First-principles data

LDA run on In4NAs3 [Pmm2] finished: unit cell volume (8 atoms) = 188.3 Å³
r²SCAN run on Pb2SnZr3O9 [P-3m1] finished: unit cell volume (15 atoms) = 217.4 Å³
OFR2 run on strontium calcium nickel silicide (SrCaNi2Si2) [P4mm, no. 99] finished: unit cell volume (6 atoms) = 117.2 Å³
r²SCAN run on zinc hafnium oxide (ZnHfO3) [Imma, no. 74] finished: unit cell volume = 995.2 Å³, number of atoms in the cell = 80, volume per atom = 12.44 Å³